Simulation summary

When SrSiBH (space group P3m1) is calculated with DFT (r2SCAN), the conventional cell volume (Z = 1) is 58.04 Å³.
We ran DFT (PBEsol) on orthorhombic tritantalum pentanitride and found that its conventional cell volume is 406.7 Å³ and its number of atoms in the cell is 32.
We ran DFT (r2SCAN) on HfZr2Ge2 (space group P3m1) and found that its conventional cell volume is 224.7 Å³ and its number of formula units Z is 2.
We ran DFT (PBEsol) on Heusler ScNi2Sn (space group Fm-3m) and found that its conventional cell volume is 235.7 Å³, its number of formula units Z is 4 and its volume per atom is 14.73 Å³.